When Y3Co2Al7 (R-3m) is calculated with r²SCAN, the density is 4.39 g/cm³. When BaSb<sub>2</sub>Te<sub>4</sub> (10-15) (P6<sub>3</sub>mc) is calculated with r2SCAN+rVV10 (remark: may be polar), the surface energy is 0.42 J/m2.